{"compound": "YAl2B28", "space_group": "No. 1", "method": "r²SCAN", "energy above the convex hull [meV per atom]": 0.0, "atomisation energy per atom [eV atom⁻¹]": 6.12, "ρ [g cm⁻³]": 2.99}
{"compound": "Ba3LaIrO6", "space_group": "No. 167", "method": "r²SCAN", "energy above the convex hull [meV per atom]": 0.0, "atomisation energy per atom [eV atom⁻¹]": 5.74, "ρ [g cm⁻³]": 7.52, "SOC-corrected formation energy [eV atom⁻¹]": -2.638}
{"compound": "LiAcCd2O4", "space_group": "No. 63", "method": "r²SCAN", "energy above the convex hull [meV per atom]": 33, "atomisation energy per atom [eV atom⁻¹]": 4.42, "ρ [g cm⁻³]": 8.07, "SOC-corrected formation energy [eV atom⁻¹]": -2.090}
{"compound": "chalcopyrite LiGaTe2", "space_group": "No. 122", "method": "r2SCAN+rVV10", "energy above the convex hull [meV per atom]": 0.0, "atomisation energy per atom [eV atom⁻¹]": 3.13, "ρ [g cm⁻³]": 4.67, "SOC-corrected formation energy [eV atom⁻¹]": -0.709}
{"compound": "ordered Na0.5Li0.5SnI3", "space_group": "No. 146", "method": "r2SCAN+rVV10", "energy above the convex hull [meV per atom]": 29, "atomisation energy per atom [eV atom⁻¹]": 2.69, "ρ [g cm⁻³]": 4.57, "SOC-corrected formation energy [eV atom⁻¹]": -0.834}
{"compound": "TlPuCl4", "space_group": "C2/c", "method": "r2SCAN+rVV10", "energy above the convex hull [meV per atom]": 76, "atomisation energy per atom [eV atom⁻¹]": 3.92, "ρ [g cm⁻³]": 5.39, "SOC-corrected formation energy [eV atom⁻¹]": -1.982}
{"compound": "Rb2YbMgAs2", "space_group": "No. 115", "method": "r2SCAN+rVV10", "energy above the convex hull [meV per atom]": 5, "atomisation energy per atom [eV atom⁻¹]": 2.91, "ρ [g cm⁻³]": 4.66, "SOC-corrected formation energy [eV atom⁻¹]": -0.925}
{"compound": "Li2AgGeF8", "space_group": "No. 65", "method": "r²SCAN", "energy above the convex hull [meV per atom]": 44, "atomisation energy per atom [eV atom⁻¹]": 3.93, "ρ [g cm⁻³]": 4.20}
{"compound": "CaNpZr2O8", "space_group": "No. 65", "method": "r²SCAN", "energy above the convex hull [meV per atom]": 83, "atomisation energy per atom [eV atom⁻¹]": 6.79, "ρ [g cm⁻³]": 5.94, "SOC-corrected formation energy [eV atom⁻¹]": -3.440}
{"compound": "CsYW2O8", "space_group": "No. 164", "method": "r²SCAN", "energy above the convex hull [meV per atom]": 16, "atomisation energy per atom [eV atom⁻¹]": 6.36, "ρ [g cm⁻³]": 4.62, "SOC-corrected formation energy [eV atom⁻¹]": -2.727}
{"compound": "BaBi2S4", "space_group": "No. 174", "method": "r2SCAN+rVV10", "energy above the convex hull [meV per atom]": 0.0, "atomisation energy per atom [eV atom⁻¹]": 3.89, "ρ [g cm⁻³]": 6.02, "SOC-corrected formation energy [eV atom⁻¹]": -0.991}
{"compound": "Li3GdAt6", "space_group": "No. 5", "method": "r2SCAN+rVV10", "energy above the convex hull [meV per atom]": 2, "ρ [g cm⁻³]": 6.64, "SOC-corrected formation energy [eV atom⁻¹]": -1.084}
{"compound": "KMn(HCO2)3", "space_group": "No. 15", "method": "r2SCAN+U", "energy above the convex hull [meV per atom]": 114, "ρ [g cm⁻³]": 2.21}
{"compound": "Mg2PdO4", "space_group": "No. 74", "method": "r²SCAN", "energy above the convex hull [meV per atom]": 17, "atomisation energy per atom [eV atom⁻¹]": 4.63, "ρ [g cm⁻³]": 4.77}
{"compound": "AcSbS3", "space_group": "No. 11", "method": "r2SCAN+rVV10", "energy above the convex hull [meV per atom]": 0.0, "atomisation energy per atom [eV atom⁻¹]": 4.63, "ρ [g cm⁻³]": 5.72, "SOC-corrected formation energy [eV atom⁻¹]": -1.452}
{"compound": "C7H3KN2O6", "space_group": "No. 15", "method": "r2SCAN+rVV10", "energy above the convex hull [meV per atom]": 507, "atomisation energy per atom [eV atom⁻¹]": 5.09, "ρ [g cm⁻³]": 1.92}
{"compound": "AlPSe4", "space_group": "No. 23", "method": "r2SCAN+rVV10", "energy above the convex hull [meV per atom]": 18, "atomisation energy per atom [eV atom⁻¹]": 3.47, "ρ [g cm⁻³]": 3.70}
{"compound": "Na3BaSr2Bi3", "space_group": "No. 38", "method": "r2SCAN+rVV10", "energy above the convex hull [meV per atom]": 1, "atomisation energy per atom [eV atom⁻¹]": 2.84, "ρ [g cm⁻³]": 5.46, "SOC-corrected formation energy [eV atom⁻¹]": -0.917}
{"compound": "ordered RaTe0.25Se0.75", "space_group": "No. 47", "method": "r2SCAN+rVV10", "energy above the convex hull [meV per atom]": 18, "atomisation energy per atom [eV atom⁻¹]": 4.33, "ρ [g cm⁻³]": 6.38, "SOC-corrected formation energy [eV atom⁻¹]": -2.169}
{"compound": "Tl2SrF8", "space_group": "No. 12", "method": "r²SCAN", "energy above the convex hull [meV per atom]": 0.0, "atomisation energy per atom [eV atom⁻¹]": 3.82, "ρ [g cm⁻³]": 7.53, "SOC-corrected formation energy [eV atom⁻¹]": -2.617}
{"compound": "Sr4OI6", "space_group": "No. 186", "method": "r2SCAN+rVV10", "energy above the convex hull [meV per atom]": 0.0, "atomisation energy per atom [eV atom⁻¹]": 3.95, "ρ [g cm⁻³]": 4.90, "SOC-corrected formation energy [eV atom⁻¹]": -2.174, "experiment": "density 4.79 g/cm³ (hexagonal, directly measured density)"}
{"compound": "BaCuSi2O6", "space_group": "No. 139", "method": "r²SCAN", "energy above the convex hull [meV per atom]": 7, "atomisation energy per atom [eV atom⁻¹]": 5.92, "ρ [g cm⁻³]": 4.22}
{"compound": "NaCuScCl6", "space_group": "No. 5", "method": "r2SCAN+U", "energy above the convex hull [meV per atom]": 23, "ρ [g cm⁻³]": 2.65}
{"compound": "Y2Ag5F12", "space_group": "C2/m", "method": "r²SCAN", "energy above the convex hull [meV per atom]": 125, "atomisation energy per atom [eV atom⁻¹]": 4.21, "ρ [g cm⁻³]": 5.25}